r²SCAN with the coupling to phonons run on orthorhombic HfZr7 (Immm, orthorhombic) finished: Sommerfeld coefficient γ in r2SCAN = 40.16 mJ/(mol K²)